{"compound": "rock salt calcium monoselenide", "space_group": "Fm3̄m", "method": "r2SCAN+rVV10", "E_f [eV per atom]": -2.3, "observed": "formation enthalpy = -88 kcal/mol (298 K)"}